| Compound | Space group | Case | Theory | Remark | Result |
|---|---|---|---|---|---|
| In5GaN6 | No. 8 | O at the N position (O_N) (site 6 of 6), O doping level: 5.56% | HSE06 | - | calculated max. energy gap near E_F 0.660 eV; calculated energy separation between the highest filled and lowest empty states 0.000 eV |
| strontium bismuth niobium oxide (SrBi2Nb2O9) | No. 36 | - | r²SCAN | signs depend on the cell's orientation | electro-optic tensor element r33 21.8 pm/V; electro-optic tensor element r23 15.9 pm/V; electro-optic tensor element r42 15.5 pm/V; electro-optic tensor element r51 13.0 pm/V; electro-optic tensor element r13 5.26 pm/V |
| CsNiRhF6 | No. 149 | - | r2SCAN+U | - | net spin moment 0.22 μ_B/atom |
| AlInP2(112) [zincblende (110)] with a ScPt(110) overlayer | - | - | r2SCAN+rVV10 with HSE06 band edges | this method failed a lab check: a barrier's change between two metals on one substrate | Φ_Bn 0.67 eV; Φ_Bp 1.51 eV |
| Ca6As2PBr3 | No. 12 | - | r2SCAN+rVV10 | - | electric field gradient (EFG) V_zz at arsenic nuclei 3.80 ×10²¹ V/m²; arsenic electric field gradient (EFG) asymmetry parameter 0.00; As quadrupolar coupling magnitude 28.6 MHz; As NQR frequency ν_NQR (highest line) 14.3 MHz; electric field gradient (EFG) V_zz at phosphorus nuclei 1.60 ×10²¹ V/m²; phosphorus electric field gradient (EFG) asymmetry parameter 0.00 |
| La2PdAg2Bi4 | No. 11 | - | r2SCAN+rVV10 | - | ΔH_f -0.63 eV/atom |
| BaGaSn | No. 187 | - | r²SCAN | - | n(Ba 5p) per atom summed over filled states 6.0; occupied Ba 5p band centre relative to E_F -14.01 eV; n(Ga 4s) per atom summed over filled states 1.2; occupied Ga 4s band centre relative to E_F -6.92 eV; n(Ga 4p) per atom summed over filled states 2.6; occupied Ga 4p band centre relative to E_F -2.77 eV |
| filled beta-Mn-type Mo3Pd2N | - | (110) face, top layer 2 Mo, then 2 Pd | r²SCAN | - | outward shift δz of outer Mo atoms with respect to mid-slab -0.33 Å |